Calculated properties

| crystal | space group | case | functional | remark | result | experiment |
|---|---|---|---|---|---|---|
| F3 O1 Rb1 V1 | Pbam, #55 | - | r2SCAN+U | - | calculated band gap 2.55 eV | - |
| Ir2S3 | R-3c | - | r²SCAN | - | rigidity modulus 97.6 GPa; Young's modulus E 248 GPa; Poisson's ratio ν 0.27; D_calc 9.74 g/cm^3; bulk modulus B 179 GPa; universal elastic anisotropy (A_U) 0.59 | Ir2S3 (orthorhombic, Pbcn): density 10.2 g/cm³ (298 K) |
| BaVS3 | Cc | - | r²SCAN | - | shortest V–S bond length 2.14 Å; shortest Ba–S bond length 3.23 Å | - |
| Ba3 Ni4 Pt4 Sr1 | Pmm2, #25 | - | LDA | - | N(E) within ~0.4 eV of E_F 0.622 states/eV per atom | - |
| Np2 O10 Y3 | C2/m, #12 | - | r²SCAN | - | magnetisation μ_0M 0.19 T; degree of spin polarisation at the Fermi energy 100 % | - |
| La3Ir2 | R-3c | - | r²SCAN | - | ε″ (interband, 3 eV) 17; ε″ (interband, 5 eV) 8.3 | - |
| Ba2TiS4 | P21/m | - | r2SCAN+rVV10 shifted to the HSE06 gap | - | n(589 nm) at 30° from c 2.42; refractive index at 589 nm in a direction 10° from the a axis 2.43; RI at 589 nm (along b) 2.44 | - |
| Al1 S1 | Imm2, #44 | temperature: 300 | Boltzmann equation in r2SCAN | - | average lattice thermal conductivity at room temperature (r2SCAN) 17.5 W/m-K; r2SCAN BTE phonon thermal conductivity κ_ph in the direction of poorest heat conduction at room temperature 13.00 W/m-K; κ_L,max/κ_L,min at room temperature (r2SCAN, BTE) 1.84; mean ratio of phonon line width to phonon frequency at room temperature (DFT-BTE, r2SCAN) 0.96 %; relative coherence contribution to the lattice thermal conductivity at room temperature (BTE, r2SCAN) 0.42 % | - |
| S7 Sb2 Ta2 | Imm2, #44 | S vacancy, Wyckoff position 4d (0, 0.31, 0.18), growth conditions most favorable for the defect | r2SCAN+rVV10 with HSE06 band edges | further charges may be stable | formation energy E_f of the defect with charge 0 for a Fermi level at the top of the valence band 0.08 eV; formation energy E_f of the defect with charge -2 for a Fermi level at the top of the valence band 1.38 eV | - |
| Al4 Au1 Ca2 Pt3 | P-4m2, #115 | - | r²SCAN | - | bandwidth of hyperbolic dispersion 0.00 eV; average interband ε₂ between 800 and 2500 nm 50 | - |
| Rb2SmTmS4 | P2/m | - | r2SCAN+rVV10 shifted to the HSE06 gap | - | refractive index along c* at a wavelength of 589 nm 2.18; RI at 589 nm (along b) 2.29; refractive index n along [100] at λ = 589 nm 2.30 | - |
| Mo1 Ni1 Si1 | P2_1/m, #11 | - | r²SCAN | - | colour parameter L* 77; CIELAB a* -1; color parameter b* 6; CIELAB chroma C* 6 | - |
| Ag1 Ga2 Sr2 | C2/m, #12 | - | r²SCAN | metallic, and in good metals electrons carry most of the heat | bulk/shear modulus ratio 1.53; speed of sound (longitudinal) 3.09 km s⁻¹; S-wave velocity V_S 1.83 km s⁻¹; Debye-averaged speed of sound 2.03 km s⁻¹; characteristic Debye temperature Θ 200 K; minimum phonon thermal conductivity 0.41 W/m-K | - |
| Mg3 Mn1 O4 | I4/mmm, #139 | - | r2SCAN+U | - | electric field gradient (EFG) V_zz at manganese nuclei 2.61 ×10²¹ V/m²; EFG asymmetry parameter η at the Mn site 0.00; magnitude of the Mn quadrupole coupling constant 20.8 MHz; highest Mn NQR frequency 6.25 MHz | - |
| double perovskite Sr2YOsO6 | - | - | HSE06 | - | calculated min. direct gap 2.41 eV | - |
| Ga1 S5 Sc1 Sr2 | Cmc2_1, #36 | - | r²SCAN | - | rigidity modulus 29.8 GPa; Young's modulus E 75.0 GPa; Poisson's ratio ν 0.26; D_calc 3.62 g/cm^3; bulk modulus B 51.0 GPa; universal elastic anisotropy (A_U) 0.68 | - |